DFT results

Calculations on YHOSe (space group P21/m, #11) (-4.5% (001) biaxial strain, out-of-plane dimension fixed) with r2SCAN yield a lowest zone-center optical phonon frequency (negative if imaginary) of 98.36 cm⁻¹.
Calculations on CuRbC2 (space group P4/mmm, #123) with SG4 yield a lowest zone-center optical phonon frequency (negative if imaginary) of 38.51 cm⁻¹, a one-third of the trace of the high-frequency dielectric tensor of 3.705, an orientationally averaged refractive index in the long-wavelength limit of 1.925 and a refractive index difference ne − no of 0.742.
With r2SCAN, we obtain for AlBN2 (space group R3m, #160) (under uniaxial strain of +1.5% in the [0001] direction) a lowest zone-center optical phonon frequency (negative if imaginary) of 168.2 cm⁻¹, an average lattice thermal conductivity at room temperature of 34.06 W/(m K), a phonon thermal conductivity κph in the plane normal to c at room temperature of 36.74 W/(m K) and an average lattice thermal conductivity of the isotopically pure crystal at room temperature of 34.60 W/(m K).
With PET-OMat-S+D3(BJ) (machine-learned potential), we obtain for MgTe (space group R-3m, #166) a lowest zone-center optical phonon frequency (negative if imaginary) of 66.17 cm⁻¹.
With PBEsol, we obtain for AgRu2W (space group Cmcm, #63) a lowest zone-center optical phonon frequency (negative if imaginary) of 69.00 cm⁻¹, an electron-phonon coupling constant λ of 0.623 and an electronic mean free path at room temperature of 2.299 nm.
With HSE03, we obtain for perovskite AlTi3C a lowest zone-center optical phonon frequency (negative if imaginary) of 221.1 cm⁻¹.
Calculations on BiOsBa2O6 (space group R-3, #148) (+1.5% [1-100] uniaxial strain, lateral dimensions fixed) with PBEsol (remark: not the ground state) yield a lowest zone-center optical phonon frequency (negative if imaginary) of 48.16 cm⁻¹.
Calculations on Sc2BaAs2 (space group I4/mmm, #139) with PBEsol yield a lowest zone-center optical phonon frequency (negative if imaginary) of 65.43 cm⁻¹, a phonon contribution to the basal-plane electrical resistivity at room temperature of 56.53 micro-ohm cm, a ρph(300 K) along c of 52.80 micro-ohm cm, an electron-phonon coupling constant λ of 0.343 and an electronic mean free path at room temperature of 3.571 nm.
Calculations on NaKSbH (space group P3m1, #156) with r2SCAN yield a lowest zone-center optical phonon frequency (negative if imaginary) of 54.89 cm⁻¹, a one-third of the trace of the high-frequency dielectric tensor of 5.078 and an orientationally averaged refractive index in the long-wavelength limit of 2.253.
Calculations on LaBrI2 (space group Cmcm, #63) (-3% biaxial strain parallel to (010)) with r²SCAN+D3(BJ) yield a lowest zone-center optical phonon frequency (negative if imaginary) of 50.01 cm⁻¹.
Calculations on LaScCu2 (space group P4/mmm) with r2SCAN yield a lowest zone-center optical phonon frequency (negative if imaginary) of 73.69 cm⁻¹.
Calculations on ordered Ga0.5In0.5S (space group R3m, #160) with MACE-MPA-0 (machine-learned potential) yield a lowest zone-center optical phonon frequency (negative if imaginary) of 35.14 cm⁻¹.
With PET-OMat-S (machine-learned potential), we obtain for TaAs (space group P-62m) a lowest zone-center optical phonon frequency (negative if imaginary) of -25.12 cm⁻¹.
Calculations on Zn2NbTi3 (space group P4/mmm, #123) with PBEsol yield a lowest zone-center optical phonon frequency (negative if imaginary) of 111.8 cm⁻¹, a phonon contribution to the basal-plane electrical resistivity at room temperature of 38.73 micro-ohm cm, a ρph(300 K) along c of 99.95 micro-ohm cm, an electron-phonon coupling constant λ of 0.714 and an electronic mean free path at room temperature of 2.151 nm.
With LDA, we obtain for VSb2 (space group I4/mcm, #140) a lowest zone-center optical phonon frequency (negative if imaginary) of 102.3 cm⁻¹.
With PET-OMat-S (machine-learned potential), we obtain for Pd3Y2Zn (space group P4/mmm, #123) a lowest zone-center optical phonon frequency (negative if imaginary) of 60.32 cm⁻¹.